DFT results

r2SCAN+rVV10 predicts that tetragonal Tl₂ReCl₅F (I4mm, tetragonal) has a distance to the next valence band of its spin of 0.03 eV. DFT-HSE06 gives Sr5Ca3CoFe7O24 (Cm) a calculated gap of one spin of 1.60 eV. DFT-PBEsol predicts that orthorhombic Zr₂CSi (100) (Pmn2₁, orthorhombic) (film thickness 6.4 Å) has a density of states within about 0.2 eV of the Fermi level of 0.469 states/eV per atom. r2SCAN+U predicts that monoclinic Na₃Y₂MoO₆ (C2/m, monoclinic) has a formation energy of -2.72 eV/atom.